{"compound": "SmAu2Si2", "space_group": "I4/mmm", "method": "GGA-PBEsol", "volume of the unit cell (10 atoms) [Å³]": 185.9}
{"compound": "trigonal CaMn₂O₈", "space_group": "P3̄m1, No. 164", "method": "optB86b-vdW+U", "volume of the unit cell (Z = 1) [Å³]": 158.8}
{"compound": "monoclinic IrO₈Ta₃", "space_group": "P2/m, No. 10", "method": "LDA", "volume of the unit cell [Å³]": 134.4, "number of atoms in the cell": 12}
{"compound": "Ga2AlN3", "space_group": "F222", "method": "GGA-PBEsol", "volume of the unit cell [Å³]": 265.5, "number of formula units Z": 4, "volume per atom [Å³]": 11.06}
{"compound": "hexagonal Al₃CuLu₃Pd₂", "space_group": "P6̄2m, No. 189", "method": "r²SCAN", "volume of the unit cell [Å³]": 166.4, "number of formula units Z": 1}
{"compound": "CdMgSe2", "space_group": "Cmc21", "method": "HSE", "volume of the unit cell [Å³]": 412.2, "number of formula units Z": 4}
{"compound": "InGa2AlAs4", "space_group": "Pmm2", "method": "GGA-PBEsol", "volume of the unit cell [Å³]": 192.0, "number of formula units Z": 1, "volume per atom [Å³]": 24.00}
{"compound": "rhombohedral HHfISe", "space_group": "R3m, No. 160", "method": "r2SCAN+D3(BJ)", "volume of the unit cell (hexagonal axes, Z = 3) [Å³]": 245.9}
{"compound": "orthorhombic Al₇Ti₂", "space_group": "Fmmm, No. 69", "method": "r2SCAN+rVV10", "volume of the unit cell [Å³]": 569.4, "number of atoms in the cell": 36, "volume per atom [Å³]": 15.82}
{"compound": "K2Ti6O13", "space_group": "C2/m", "method": "r2SCAN+rVV10", "volume of the unit cell (84 atoms) [Å³]": 1134}
{"compound": "trigonal HfS₆Se₂Sn₃", "space_group": "P3m1, No. 156", "method": "PET-OMAD-S+D3(BJ) (machine-learned potential)", "volume of the unit cell (12 atoms) [Å³]": 259.9}
{"compound": "tetragonal Al₃Co₆CuW₂", "space_group": "I4mm, No. 107", "method": "HSE", "volume of the unit cell [Å³]": 277.7, "number of formula units Z": 2, "volume per atom [Å³]": 11.57}
{"compound": "orthorhombic BGa₃P₄", "space_group": "Pmm2, No. 25", "method": "GFN1-xTB (tight binding)", "volume of the unit cell (8 atoms) [Å³]": 157.8}
{"compound": "rhombohedral CdO₃Zr", "space_group": "R32, No. 155", "method": "MACE-MPA-0 (machine-learned potential)", "volume of the unit cell (hexagonal axes, Z = 6) [Å³]": 417.3}
{"compound": "orthorhombic Ag₂CoSc₃", "space_group": "Cmmm, No. 65", "method": "r²SCAN", "volume of the unit cell [Å³]": 437.3, "number of formula units Z": 4}
{"compound": "monoclinic O₄RuZn", "space_group": "P2/c, No. 13", "method": "r²SCAN", "volume of the unit cell [Å³]": 127.7, "number of atoms in the cell": 12}